First-principles data

According to r2SCAN meta-GGA, monoclinic Li6O4 (No. 12) has a cell volume per atom of 8.3 Å³ per atom.